Calculated properties

Within r2SCAN, Y3Mg3CuAgAu [P-6] is found to have a number of electrons in occupied 5d states per Au atom of 9.6 and an occupied Au 5d band centre relative to EF of -5.21 eV.
Within r2SCAN, TaFe4Al3 [P4/mmm] is found to have a number of electrons in occupied 5d states per Ta atom of 4.0, an occupied Ta 5d band centre relative to EF of -2.92 eV, a number of electrons in occupied 3d states per Fe atom of 6.9, an occupied Fe 3d band centre relative to EF of -2.18 eV, a number of electrons in occupied 3p states per Al atom of 2.4 and an occupied Al 3p band centre relative to EF of -3.97 eV.
SrGeWO6 [P312] was studied in r2SCAN, where its number of electrons in occupied 2p states per O atom equals 5.0 and its normalized first moment of the occupied O 2p projected density of states about the VBM equals -1.90 eV.
ScPdAl4 [Cmcm] was studied in r2SCAN, where its number of electrons in occupied 3d states per Sc atom equals 1.9, its occupied Sc 3d band centre relative to EF equals -1.89 eV, its number of electrons in occupied 4d states per Pd atom equals 9.3, its occupied Pd 4d band centre relative to EF equals -4.71 eV, its number of electrons in occupied 3p states per Al atom equals 2.2 and its occupied Al 3p band centre relative to EF equals -3.62 eV.
Within r2SCAN, RbFeH4 [C2/m] is found to have a number of electrons in occupied 4p states per Rb atom of 6.0, a normalized first moment of the occupied Rb 4p projected density of states about the VBM of -12.34 eV, a number of electrons in occupied 3d states per Fe atom of 7.0, a normalized first moment of the occupied Fe 3d projected density of states about the VBM of -2.25 eV, a number of electrons in occupied 1s states per H atom of 1.2 and a normalized first moment of the occupied H 1s projected density of states about the VBM of -4.94 eV.
Ni2PtSi [I4/mcm] was studied in r2SCAN, where its number of electrons in occupied 3d states per Ni atom equals 8.9, its occupied Ni 3d band centre relative to EF equals -2.00 eV, its number of electrons in occupied 5d states per Pt atom equals 9.0, its occupied Pt 5d band centre relative to EF equals -4.34 eV, its number of electrons in occupied 3p states per Si atom equals 2.9 and its occupied Si 3p band centre relative to EF equals -5.37 eV.
Within r2SCAN+U, Li2Fe(PO4)2 [P-1] is found to have a number of electrons in occupied 3d states per Fe atom of 5.6, a normalized first moment of the occupied Fe 3d projected density of states about the VBM of -5.71 eV, a number of electrons in occupied 3p states per P atom of 1.0, a normalized first moment of the occupied P 3p projected density of states about the VBM of -4.84 eV, a number of electrons in occupied 2p states per O atom of 5.0 and a normalized first moment of the occupied O 2p projected density of states about the VBM of -2.65 eV.
Within r2SCAN, CeFeSiN [P4/nmm] is found to have a number of electrons in occupied 5d states per Ce atom of 1.8, an occupied Ce 5d band centre relative to EF of -3.48 eV, a number of electrons in occupied 4f states per Ce atom of 1.1, an occupied Ce 4f band centre relative to EF of -0.70 eV, a number of electrons in occupied 3d states per Fe atom of 6.8 and an occupied Fe 3d band centre relative to EF of -2.69 eV.
Within r2SCAN, Tm15S22 [C2/m] is found to have a number of electrons in occupied 5d states per Tm atom of 1.8, a number of electrons in occupied 3p states per S atom of 4.7 and an occupied S 3p band centre relative to EF of -4.24 eV.
La2Co4GaGe3 [P-4m2] was studied in r2SCAN, where its number of electrons in occupied 4s states per Ga atom equals 1.2, its occupied Ga 4s band centre relative to EF equals -6.41 eV, its number of electrons in occupied 4p states per Ga atom equals 2.2, its occupied Ga 4p band centre relative to EF equals -3.25 eV, its number of electrons in occupied 4s states per Ge atom equals 1.4 and its occupied Ge 4s band centre relative to EF equals -8.90 eV.
Li2Cd2TeO6 [C2/m] was studied in r2SCAN, where its number of electrons in occupied 4d states per Cd atom equals 9.9, its normalized first moment of the occupied Cd 4d projected density of states about the VBM equals -6.52 eV, its number of electrons in occupied 5s states per Te atom equals 0.7, its normalized first moment of the occupied Te 5s projected density of states about the VBM equals -9.15 eV, its number of electrons in occupied 5p states per Te atom equals 1.3 and its normalized first moment of the occupied Te 5p projected density of states about the VBM equals -4.93 eV.
CmIr3P [I4mm] was studied in r2SCAN, where its number of electrons in occupied 3p states per P atom equals 3.3 and its occupied P 3p band centre relative to EF equals -5.71 eV.
CoAgAl2 [P4/mmm] was studied in r2SCAN, where its number of electrons in occupied 3d states per Co atom equals 8.1, its occupied Co 3d band centre relative to EF equals -2.11 eV, its number of electrons in occupied 4d states per Ag atom equals 9.7, its occupied Ag 4d band centre relative to EF equals -6.00 eV, its number of electrons in occupied 3p states per Al atom equals 2.4 and its occupied Al 3p band centre relative to EF equals -4.38 eV.
Within r2SCAN+rVV10, C20H28N2O10 [P-1] is found to have a number of electrons in occupied 2p states per C atom of 2.7, a normalized first moment of the occupied C 2p projected density of states about the VBM of -4.86 eV, a number of electrons in occupied 1s states per H atom of 0.6, a normalized first moment of the occupied H 1s projected density of states about the VBM of -6.08 eV, a number of electrons in occupied 2p states per O atom of 4.7 and a normalized first moment of the occupied O 2p projected density of states about the VBM of -4.10 eV.
Within r2SCAN, NaCuF2 [R-3m] is found to have a number of electrons in occupied 3d states per Cu atom of 9.6, a normalized first moment of the occupied Cu 3d projected density of states about the VBM of -1.03 eV, a number of electrons in occupied 2p states per F atom of 5.8 and a normalized first moment of the occupied F 2p projected density of states about the VBM of -4.98 eV.
Within r2SCAN, Ba5Au2Sn [I4/mcm] is found to have a number of electrons in occupied 5p states per Ba atom of 6.0, an occupied Ba 5p band centre relative to EF of -14.47 eV, a number of electrons in occupied 5d states per Au atom of 9.8, an occupied Au 5d band centre relative to EF of -4.66 eV, a number of electrons in occupied 5s states per Sn atom of 1.8 and an occupied Sn 5s band centre relative to EF of -6.61 eV.
Ba3Au2Al3 [Cmcm] was studied in r2SCAN, where its number of electrons in occupied 5p states per Ba atom equals 6.0, its occupied Ba 5p band centre relative to EF equals -14.06 eV, its number of electrons in occupied 5d states per Au atom equals 9.7, its occupied Au 5d band centre relative to EF equals -5.08 eV, its number of electrons in occupied 3p states per Al atom equals 2.7 and its occupied Al 3p band centre relative to EF equals -2.01 eV.
Within r2SCAN, LaCeCu2O2Te2 [P4mm] is found to have a number of electrons in occupied 5s states per Te atom of 1.7, a normalized first moment of the occupied Te 5s projected density of states about the VBM of -12.27 eV, a number of electrons in occupied 5p states per Te atom of 4.7 and a normalized first moment of the occupied Te 5p projected density of states about the VBM of -3.82 eV.
Within r2SCAN+U, Bi25FeO39 [P1] is found to have a number of electrons in occupied 2p states per O atom of 5.0 and a normalized first moment of the occupied O 2p projected density of states about the VBM of -2.39 eV.
Rb2KMnO4 [Imm2] was studied in r2SCAN+U, where its number of electrons in occupied 4p states per Rb atom equals 6.0, its normalized first moment of the occupied Rb 4p projected density of states about the VBM equals -10.71 eV, its number of electrons in occupied 3p states per K atom equals 5.9, its normalized first moment of the occupied K 3p projected density of states about the VBM equals -13.66 eV, its number of electrons in occupied 3d states per Mn atom equals 4.8 and its normalized first moment of the occupied Mn 3d projected density of states about the VBM equals -4.33 eV.
Within r2SCAN, La3Pd2CuIn3 [P-62m] is found to have a number of electrons in occupied 5d states per La atom of 2.1, an occupied La 5d band centre relative to EF of -2.16 eV, a number of electrons in occupied 4f states per La atom of 0.2, an occupied La 4f band centre relative to EF of -1.63 eV, a number of electrons in occupied 4d states per Pd atom of 9.2 and an occupied Pd 4d band centre relative to EF of -3.24 eV.
Ti2Pt2SnGe [Pm] was studied in r2SCAN, where its number of electrons in occupied 3d states per Ti atom equals 2.8, its normalized first moment of the occupied Ti 3d projected density of states about the VBM equals -1.81 eV, its number of electrons in occupied 5d states per Pt atom equals 8.9, its normalized first moment of the occupied Pt 5d projected density of states about the VBM equals -4.12 eV, its number of electrons in occupied 5s states per Sn atom equals 1.4 and its normalized first moment of the occupied Sn 5s projected density of states about the VBM equals -7.77 eV.
Ti4CAs2N [P-3m1] was studied in r2SCAN, where its number of electrons in occupied 3d states per Ti atom equals 2.8, its occupied Ti 3d band centre relative to EF equals -2.61 eV, its number of electrons in occupied 2p states per C atom equals 3.4, its occupied C 2p band centre relative to EF equals -3.33 eV, its number of electrons in occupied 4s states per As atom equals 1.6 and its occupied As 4s band centre relative to EF equals -11.33 eV.
PrPtF7 [P21/c] was studied in r2SCAN, where its number of electrons in occupied 5d states per Pr atom equals 0.9, its normalized first moment of the occupied Pr 5d projected density of states about the VBM equals -3.74 eV, its number of electrons in occupied 5d states per Pt atom equals 7.3, its normalized first moment of the occupied Pt 5d projected density of states about the VBM equals -3.15 eV, its number of electrons in occupied 2p states per F atom equals 5.5 and its normalized first moment of the occupied F 2p projected density of states about the VBM equals -3.23 eV.